DFT results

We ran r2SCAN+rVV10 on Cu2MoSe4 in P-42m and found that its unit cell volume is 166.3 Å³ and its number of atoms in the cell is 7.
When α-SnS in Pnma is calculated with vdW-DF3-opt1 (remark: doubtful: it relaxed to a cell whose proportions differ from the given one's by over 8%), the unit cell volume is 193.4 Å³, the number of atoms in the cell is 8 and the volume per atom is 24.18 Å³.
When Ca3PIBr2 in P4/mmm is calculated with SevenNet-0 (machine-learned potential), the unit cell volume is 218.3 Å³, the number of atoms in the cell is 7 and the volume per atom is 31.19 Å³.
We ran TPSS on SnPb2Ge3 in I-4m2 and found that its unit cell volume is 383.2 Å³, its number of formula units Z is 2 and its volume per atom is 31.93 Å³.
We ran LDA on TiWSi2 in Pmm2 and found that its unit cell volume (Z = 1) is 56.55 Å³.
When rock salt niobium carbide in Fm-3m is calculated with PBEsol, the unit cell volume (Z = 4) is 87.80 Å³ and the volume per atom is 10.98 Å³.
We ran r2SCAN+U on Na2La2V3O10 in I4/mmm and found that its unit cell volume (Z = 2) is 406.0 Å³.
When Ta3Nb4P7 in C2/m is calculated with PBEsol, the unit cell volume is 435.2 Å³ and the number of formula units Z is 2.
We ran r²SCAN on LaSc2Pd3 in P4/mmm and found that its unit cell volume is 119.1 Å³, its number of formula units Z is 1 and its volume per atom is 19.85 Å³.
When LiThNSe in R-3m is calculated with PBEsol, the unit cell volume (hexagonal axes, 24 atoms) is 445.8 Å³.
We ran r²SCAN on Sr5CaAs4P2 in Amm2 and found that its unit cell volume (24 atoms) is 705.0 Å³.
We ran r²SCAN on BaAuO2 in R-3m and found that its unit cell volume (hexagonal axes, Z = 3) is 279.0 Å³.
We ran PBE on Lu2C2O7 in C2/m and found that its unit cell volume is 234.9 Å³ and its number of formula units Z is 2.
We ran MACE-MPA-0 (machine-learned potential) on Cu6InSn in P-6m2 and found that its unit cell volume is 115.4 Å³, its number of atoms in the cell is 8 and its volume per atom is 14.43 Å³.
When wurtzite InSb in P63mc is calculated with r2SCAN+D3(BJ), the unit cell volume (4 atoms) is 138.6 Å³.
When Bi4CuCoO8 in P4cc is calculated with r2SCAN+U, the unit cell volume (28 atoms) is 429.5 Å³ and the volume per atom is 15.34 Å³.